Calculated properties

Within PET-MAD-S 1.6 (machine-learned potential), TaIrGe (No. 129) is found to have a total energy with respect to the F-43m-ordered phase of 345.9 meV atom⁻¹.

IrSe2 (iridium(IV) selenide) (No. 62) was studied in r²SCAN with spin–orbit coupling (remark: The undoped crystal's own electrons and holes change the coefficient by 10 μV/K or more up to 10²¹ per cm³ at 300 K, up to 10²¹ at 600 K and up to 10²¹ at 900 K, and the second set's often at heavier doping and lower temperature too. Those values hang on the overlap, and on giving electrons and holes the same relaxation time. r2SCAN can close a real gap. HSE06 gives these bands no gap), where its intrinsic σ/τ at 300 K equals 60 ×10¹⁸ per Ω m s, its intrinsic σ/τ at 600 K equals 69 ×10¹⁸ per Ω m s and its intrinsic σ/τ at 900 K equals 77 ×10¹⁸ per Ω m s.

monolayer MoSe2 on Ti3C2Cl2 was studied in r²SCAN+rVV10, where its work per unit area to rigidly separate the interface equals 0.271 J/m^2, its interface distance d equals 3.447 Å, its work function Φ of the contact equals 4.531 eV and its vacuum level shift on adding the 2D layer equals 0.100 eV.

Within r2SCAN, the (02-21) facet of NdOs3IrSb12 (No. 148) is found to have a work function Φ of 4.54 eV.

Within r²SCAN+U, BaNi2V2O8 (barium nickel vanadate) (No. 148) is found to have a n(O 2p) per atom summed over filled states of 4.9 and a mean energy of the filled oxygen 2p states measured from the valence band edge of -2.54 eV.

Within r2SCAN, SrCa3Ge4 (No. 8) (+2% uniaxial deformation along [100]) (remark: without LO-TO splitting) is found to have a top zone-centre optical mode of 214 1/cm.

Within r2SCAN, the (101) facet of LaCoAsN (No. 129) (terminated by AsN over Co) is found to have a magnetic moment within the atomic spheres of the uppermost Co atoms of 1.46 μB.

IrGa2Al6 (No. 189) was studied in r2SCAN, where its n(Al 3p) per atom summed over filled states equals 1.9 and its normalized first moment of the occupied Al 3p projected density of states about E_F equals -4.37 eV.

ZnGeF6 (zinc fluorogermanate) (No. 148) was studied in r2SCAN, where its ν of the strongest IR band equals 598 1/cm, its IR intensity of the most intense mode equals 717 km/mol, its total infrared absorption intensity equals 2028 km/mol and its ω_LO,max equals 690 1/cm.

Co3CdN (No. 221) was studied in PBEsol, where its lowest zone-center optical phonon frequency (negative if imaginary) equals 152.5 1/cm.

Within r2SCAN, La2Pd2Au3 (No. 12) ((010) plane strained biaxially by +1.5%) is found to have a unit-cell parameter a of 10.23 Å, a b-axis lattice constant of 4.314 Å, a lattice parameter c of 7.388 Å, a density of 11.71 g/cm³, a mean nearest-neighbour distance of 2.877 Å and a shortest Au nearest-neighbour distance of 2.796 Å.

I4/mmm TiAl3(101) grown on P6_3mc InN(0001)B, lattice match 2 was studied in r²SCAN+rVV10, where its shortest distance across the interface equals 1.84 Å and its interfacial dipole shift equals -0.412 eV.

Within PET-OMAD-S (machine-learned potential), PtCu2Al4 (No. 65) is found to have a lowest zone-center optical phonon frequency (negative if imaginary) of 69.74 1/cm.

GdIBr2 (No. 12) was studied in r²SCAN+rVV10, where its interlayer sliding barrier equals 1.76 meV/Å^2.

Within PBEsol, LiCu2Si (No. 225) (at p = 5 GPa) (remark: without LO-TO splitting) is found to have a top zone-centre optical mode of 471 1/cm.

Within r²SCAN+U shifted to the HSE06 gap, CuNiCr2O8 (No. 12) is found to have a refractive index along the c axis at 589 nm of 2.32, a refractive index along the b axis at 589 nm of 2.41 and a RI at 589 nm (along a) of 2.43.